YZn8 (I4/mmm); DFT (r2SCAN); reflectance (450 nm): 72 %; reflectance (550 nm): 71 %; reflectance (633 nm): 76 %; reflectance (650 nm): 76 %
CaH2(001) [Pnma]/CrI3(0001) [R-3] interface; r²SCAN+rVV10; work of separation: 0.32 J/m²; shortest distance across: 3.19 Å; interface dipole: -0.16 eV
BaNiO5Y2 (Immm); r²SCAN+U; isochoric specific heat at 298 K: 0.413 J/(g K)
C2N2Te2 (P2_12_12_1), P = 1 GPa; rev-vdW-DF2; mean electron effective mass: 1.49 electron masses
CMgN2 (R-3m), conduction-band electrons; HSE06 with spin–orbit coupling; Seebeck coefficient at 900 K (doping 1e+18 per cm³): -728 μV/K; Seebeck coefficient at 900 K (doping 1e+19 per cm³): -530 μV/K; Seebeck coefficient at 900 K (doping 1e+20 per cm³): -333 μV/K; Seebeck coefficient at 900 K (doping 1e+21 per cm³): -152 μV/K
F2NaNbO2 (P2_1/c); DFT (r2SCAN); mean phonon frequency (Na): 182 cm-1; mean phonon frequency (Nb): 263 cm-1; mean phonon frequency (O): 434 cm-1; mean phonon frequency (F): 286 cm-1
F6PtZn (R-3), neutral Zn monovacancy, Zn-rich; DFT (r2SCAN); unrelaxed formation energy: 8.00 eV; change of net moment: 2 μB
Cs2O14Pu3Se2 (P-1); r²SCAN+U; sizes of spin moments (with spin-orbit coupling, Pu): 1.56 μB; net spin moment (with spin-orbit coupling): 5.62 μB per formula unit
HfO4Sr2 (P4_2/ncm), Tl substituting for Sr; the study of a defect (r²SCAN, against HSE06's band edges, with one trapped carrier's self-interaction removed); defect's formation energy in mid-gap, under the growth that favours it: 0.53 eV; defect's formation energy in mid-gap on its cheapest site, under the growth that favours it: 0.53 eV
CInZr3(001) surface (Cmcm), Zr termination above C; DFT (r2SCAN); work function: 3.51 eV
C6H8FeN8O2S2 (C2/c); r²SCAN+rVV10; energy above hull: 295 meV/atom; cohesive energy: 4.56 eV/atom; density: 1.90 g/cm³
BaLaCuSe3 (Pnma), (001) surface, ending in Ba over Se; r²SCAN+rVV10; surface energy: 0.72 J/m²
Ca6Li2O11Sc4 (R-3m), wavelength: 555, thickness: 200; DFT (PBEsol); redness a*: 16; yellowness b*: 12; chroma C*: 20; share of sunlight that a flat surface absorbs: 66 %; transmittance of daylight through a film 200 nm thick: 9 %; width of the hyperbolic range of photon energy: 0.32 eV
monolayer WSSe (S side down) on Pd(111); r²SCAN+rVV10; unrelaxed work of separation: 1.268 J/m²; spacing: 2.269 Å; work function of the contact: 5.285 eV; change of vacuum level on adding the sheet: -1.085 eV
Ba4Au3Ga (Pmm2); DFT (r2SCAN); elastic constant (C44): 14.3 GPa; elastic constant (C55): 11.3 GPa; elastic constant (C66): 12.3 GPa
BrLaO4Tc (C2/m); DFT (r2SCAN); net magnetic moment: 0.00 μB per atom
Ba3MoSe6 (C2/m); PET-MAD-S 1.6 (machine-learned potential) (remark: doubtful: it relaxed to a cell whose proportions differ from the given one's by over 8%; without LO-TO splitting); highest zone-center phonon frequency: 233 cm⁻¹
Ga4Na3RbSe6 (C2/m); r²SCAN+rVV10 shifted to the HSE06 gap; refractive index at long wavelengths: 2.41; electronic permittivity: 5.82; refractive index at 589 nm: 2.65; birefringence at long wavelengths: 0.086; birefringence at 589 nm: 0.103; onset of direct absorption at 1 per μm: 2.25 eV
D022 Al3Ta, In substituting for Ta, sublattice concentration 1/9; hybrid DFT (HSE06); density of states within about 0.4 eV of the Fermi level: 0.198 states/eV per atom
MgRh2 (P6_3/mmc); DFT (r2SCAN); states at the Fermi level per eV per atom of its element (Rh 4d): 0.82
GeS3Sn (P-31m), fixed SnGeSe3 cell; hybrid DFT (HSE06); theoretical band gap: 0.00 eV [lab value: unstrained GeS3Sn (monoclinic): band gap = 2.23 eV]
Cr2Ni5Ru (Immm); DFT (r2SCAN); permittivity at 633 nm (ε1): -6.7; permittivity at 633 nm (ε2): 31
BaZnAlSi2 (I-4m2); DFT (r2SCAN); field gradient Vzz (Ba): 4.75 ×10²¹ V/m²; field gradient's asymmetry (Ba): 0.00; quadrupole coupling size (Ba): 27.1 MHz; highest NQR line (Ba): 13.6 MHz; field gradient Vzz (Zn): -1.09 ×10²¹ V/m²; field gradient's asymmetry (Zn): 0.00
Mg3ZnS4 (P-43m), at 300 K; DFT (r2SCAN); median free path (heat carriers): 70 nm; median speed (heat carriers): 3.1 km/s; median lifetime (heat carriers): 23 ps